1. indium phosphide: GFN1-xTB (tight binding) volume of the conventional unit cell 213.3 Å³, number of atoms in the cell 8
2. TiMo4Ge3 in I4/mmm, no. 139: GGA-PBEsol volume of the conventional unit cell 238.6 Å³, number of atoms in the cell 16
3. Li2ZnHfS4 in P-42m, no. 111: GGA-PBEsol volume of the conventional unit cell 167.6 Å³, number of atoms in the cell 8
4. TaRhPtPd in I-4m2, no. 119: r²SCAN+SOC volume of the conventional unit cell 120.8 Å³, number of formula units Z 2, volume per atom 15.09 Å³
5. Ir2PtGa3 in P4/mmm: LDA volume of the conventional unit cell (Z = 1) 83.69 Å³
6. Ho5Tl4 in P63/mcm: r²SCAN+rVV10 volume of the conventional unit cell (Z = 2) 482.0 Å³
7. B2AsP in Cm, no. 8: MS-B86bl volume of the conventional unit cell (16 atoms) 204.5 Å³
8. Nb2CS2 in R-3m, no. 166: r²SCAN+rVV10 volume of the conventional unit cell (hexagonal axes, Z = 3) 239.8 Å³, volume per atom 15.99 Å³
9. BaEuH2I2 in P4mm: r²SCAN+rVV10 volume of the conventional unit cell 157.1 Å³, number of atoms in the cell 6
10. GeSc2Se2Te2 in R-3m, no. 166: SevenNet-l3i5 (machine-learned potential) volume of the conventional unit cell (hexagonal axes, Z = 3) 625.2 Å³, volume per atom 29.77 Å³
11. V3CS2 in P63/mmc: r²SCAN volume of the conventional unit cell 147.4 Å³, number of atoms in the cell 12
12. MgTi5 in P-6m2: GGA-PBEsol volume of the conventional unit cell (Z = 1) 104.8 Å³
13. PbSn3Ge4 in Amm2, no. 38: GFN1-xTB (tight binding) volume of the conventional unit cell 465.8 Å³, number of formula units Z 2, volume per atom 29.11 Å³
14. HfTiSi in P4/nmm, no. 129: r²SCAN volume of the conventional unit cell (6 atoms) 106.3 Å³
15. Gd2B in R-3m: PET-OMat-S (machine-learned potential) volume of the conventional unit cell (hexagonal axes, 9 atoms) 234.6 Å³, volume per atom 26.07 Å³
16. Mg5InZn in P4/mmm: SCAN+rVV10 volume of the conventional unit cell (7 atoms) 151.0 Å³